DFT results

With r²SCAN, we obtain for AuAlS2 [R-3m] an energy above hull of 0.0 meV/atom, a cohesive energy of 4.09 eV/atom, a density of 6.17 g/cm³ and a formation energy with spin-orbit coupling of -0.847 eV/atom.
Calculations on DyErO2Br2 [P4mm] with r2SCAN+rVV10 (remark: 4f levels left out) yield an energy above hull of 1 meV/atom and a density of 7.30 g/cm³.
As measured, Na2Ca3B5O8(SO4)2(OH)2Cl (C2/c) has a density of 2.698 g/cm³ (heidornite, single crystal, calculated from X-ray cell). Calculations on heidornite (Na2Ca3B5O8(SO4)2(OH)2Cl) with r²SCAN yield an energy above hull of 0.0 meV/atom, a cohesive energy of 5.52 eV/atom and a density of 2.75 g/cm³.
With r²SCAN, we obtain for Ba6AmO8 [Fm-3m] an energy above hull of 26 meV/atom, a cohesive energy of 5.32 eV/atom, a density of 6.14 g/cm³ and a formation energy with spin-orbit coupling of -2.868 eV/atom.